Calculations on Mo5Cr intermetallic [Cmmm] with r2SCAN meta-GGA yield a colour CIELAB (L*) of 82, a colour CIELAB (a*) of -1, a colour CIELAB (b*) of 2 and a colour CIELAB (C*) of 2. Calculations on the nickel rhodium telluride Ni2RhTe6 [P-31m] with r²SCAN+rVV10 yield a colour CIELAB (L*) of 82, a colour CIELAB (a*) of 0.00, a colour CIELAB (b*) of 2 and a colour CIELAB (C*) of 2. Calculations on ScMg3Pd4 intermetallic [P4/mmm] with r2SCAN meta-GGA yield a colour CIELAB (L*) of 79, a colour CIELAB (a*) of 1, a colour CIELAB (b*) of 5 and a colour CIELAB (C*) of 5. With r2SCAN meta-GGA, we obtain for CaZrTaIr2 intermetallic [I-4m2] a colour CIELAB (L*) of 69, a colour CIELAB (a*) of 5, a colour CIELAB (b*) of 0.00 and a colour CIELAB (C*) of 5.